Calculated properties

TiSnS4 [Imma]; PET-OMAD-S (machine-learned potential); volume of the conventional unit cell: 505.2 Å³; number of atoms in the cell: 24